When Cu2AgAu2Zn2 (C2/m) is calculated with r2SCAN, the D(EF) is 0.23 per eV per atom.

When Hf3BSe3 (P21/m, no. 11) is calculated with r2SCAN, the D(EF) is 0.21 per eV per atom.

When Bi4Rh2Sr3 (C2/m, no. 12) is calculated with r²SCAN+rVV10, the D(EF) is 0.42 per eV per atom.

We ran r2SCAN on GaPtMg (P63/mmc, no. 194) and found that its D(EF) is 0.29 per eV per atom.

When ScYTe2 (P-3m1, no. 164) is calculated with r²SCAN+rVV10, the D(EF) is 0.64 per eV per atom.

When Ru5PtGa6 (Immm) is calculated with r2SCAN, the D(EF) is 0.50 per eV per atom.

We ran r2SCAN on VZnAl2 (I-4m2) and found that its D(EF) is 0.33 per eV per atom.

When Sn3AuSe4 (I4/mmm, no. 139) is calculated with r²SCAN+rVV10, the D(EF) is 0.31 per eV per atom.

When MnMoV2B4 (Pmm2, no. 25) is calculated with r2SCAN, the D(EF) is 0.33 per eV per atom.

When RhCoTe6 (R-3, no. 148) is calculated with r2SCAN, the D(EF) is 0.38 per eV per atom.

We ran r2SCAN on Ga9Zn2Sr3 (Immm, no. 71) and found that its D(EF) is 0.31 per eV per atom.

We ran r2SCAN on Sr7YbIr2O12 (R32) and found that its D(EF) is 0.39 per eV per atom.

We ran r2SCAN on AlGaCuMn (Pmmm, no. 47) and found that its D(EF) is 0.34 per eV per atom.

When MnCuSrSe3 (P21/m, no. 11) is calculated with r2SCAN, the D(EF) is 0.47 per eV per atom.

We ran r2SCAN on CuPd4Ba2Ge3 (P-4m2, no. 115) and found that its D(EF) is 0.49 per eV per atom.

We ran r²SCAN+U+rVV10 on VPuCl6 (C2/m, no. 12) and found that its D(EF) is 0.54 per eV per atom.